VPt/AlGaAs₂(001) stack | DFT-r2SCAN | interface energy 0.86 J/m²
monoclinic Tl₂Sm₂NpS₆ [C2/m] | r2SCAN+rVV10 (remark: 4f levels left out) | energy above hull 44 meV/atom | density 5.98 g/cm³ | net moment without 4f moments 0.00 μB per formula unit | formation energy with spin-orbit coupling -1.689 eV/atom
ZrNbSe4 [P2/m] | r2SCAN+rVV10 | interband ε2 (0.5 eV) 3.5 | interband ε2 (0.75 eV) 7.7 | interband ε2 (1 eV) 9.8 | interband ε2 (1.25 eV) 11 | interband ε2 (1.5 eV) 12 | interband ε2 (2 eV) 7.5
amorphous tantalum yttrium oxide (Ta₀.₈₉Y₀.₁₁O₂.₃₉) | r2SCAN+rVV10 (remark: a learned potential made the glass) | Cahill-Pohl minimum thermal conductivity at 300 K 0.74 W/(m K) | Cahill-Pohl minimum thermal conductivity at high temperature 0.80 W/(m K) | longitudinal speed of sound 4.04 km/s | transverse speed of sound 2.13 km/s